ordered In0.75Al0.25P (space group I-42m) (-2.4% biaxial strain in (100), no Poisson relaxation) was studied in r2SCAN, where its strain energy per atom equals 15.10 meV/atom and its mean biaxial stress (tension positive) equals -4.370 GPa.
the Mn5Fe(111) surface (space group Cmmm) was studied in r2SCAN, where its γ_surf equals 1.99 J/m2.
Within HSE06 with spin–orbit coupling, Cu2MgSe2 (space group R-3m) is found to have an intrinsic thermopower at 900 K of -510 uV/K.
LiCaCrF6 (space group P-31c) was studied in r2SCAN+U (remark: without LO-TO splitting), where its maximum zone-center phonon frequency (no LO-TO splitting) equals 639 cm-1.